Computed values

Ir12CoNi2 in #87; PBEsol; cell volume V 402.6 Å³; number of atoms in the cell 30
alpha-Sn in Fd-3m; rev-vdW-DF2; cell volume 288.9 Å³; number of atoms in the cell 8
rock-salt aluminum phosphide; PBEsol; unit cell volume 127.6 Å³; number of atoms in the cell 8
ZnGaPS in #31; r²SCAN; volume of the conventional unit cell 319.0 Å³; number of formula units Z 4
cubic GeTe in Fm-3m; PBEsol; conventional cell volume 206.2 Å³; number of atoms in the cell 8; volume per atom 25.78 Å³
V3Co5 in #65; PBEsol; unit cell volume 174.3 Å³; number of atoms in the cell 16
Sr2GaOsO6 in #87; r²SCAN; volume of the conventional unit cell 239.4 Å³; number of atoms in the cell 20
InAl3As2Bi2 in #156; rMS-RPBEl; volume of the conventional unit cell 233.6 Å³; number of formula units Z 1